First-principles data

DFT (PBEsol) run on Ca3ZnO in Pm-3m finished: unit cell volume (Z = 1) = 108.2 Å³, volume per atom = 21.65 Å³
PET-MAD-S 1.6 (machine-learned potential) run on PdSb2 in Pa-3 finished: cell volume V = 279.0 Å³, number of atoms in the cell = 12
rev-vdW-DF2 run on S2Se2SnW in P3m1 finished: unit cell volume = 131.8 Å³, number of formula units Z = 1
DFT (PBEsol) run on AlBBaO4 in R3 finished: unit cell volume (hexagonal axes) = 280.1 Å³, number of formula units Z = 3
r2SCAN+rVV10 run on O13Sr5V3 in P-6 finished: conventional cell volume (Z = 2) = 642.6 Å³
r2SCAN meta-GGA run on BBi2Nb4 in I4/m finished: unit cell volume = 536.2 Å³, number of atoms in the cell = 28, volume per atom = 19.15 Å³
DFT (PBE) run on C2HfZr in P4/mmm finished: cell volume = 51.25 Å³, number of formula units Z = 1, volume per atom = 12.81 Å³
SevenNet-l3i5 (machine-learned potential) run on AlAs4Ga4Sb in Cm finished: cell volume = 499.3 Å³, number of atoms in the cell = 20, volume per atom = 24.96 Å³
PET-OMAD-S+D3(BJ) (machine-learned potential) run on 1T-SnSe2 in P-3m1 finished: cell volume V (3 atoms) = 70.02 Å³, volume per atom = 23.34 Å³
HSE06 hybrid DFT run on AlN3PSb3 in P3m1 finished: unit-cell volume (8 atoms) = 149.6 Å³
r2SCAN+U run on SrCuZnF7 in P21/c finished: unit cell volume (Z = 4) = 480.4 Å³
r2SCAN meta-GGA run on MgGeAs2 in I-42d finished: unit cell volume (Z = 4) = 394.2 Å³, volume per atom = 24.64 Å³
r2SCAN+rVV10 run on MgPbSe2 in R-3m finished: unit-cell volume (hexagonal axes, Z = 3) = 295.3 Å³, volume per atom = 24.61 Å³
r2SCAN meta-GGA run on Mo6PbSn in P4/mmm finished: cell volume V = 135.6 Å³, number of formula units Z = 1, volume per atom = 16.96 Å³
PBEsol+D3(BJ) run on CsAlC2S6 in R-3 finished: volume of the unit cell (hexagonal axes, 30 atoms) = 690.8 Å³, volume per atom = 23.03 Å³
PET-OMAD-S+D3(BJ) (machine-learned potential) run on O2Sn in P3_221 finished: unit cell volume = 134.9 Å³, number of formula units Z = 3